{"compound": "Ga3InN4", "space_group": "#31", "method": "r²SCAN", "crystal density [g cm⁻³]": 6.41, "E_compound − E_competing phases [meV/atom]": 19, "cohesion energy [eV/atom]": 4.25}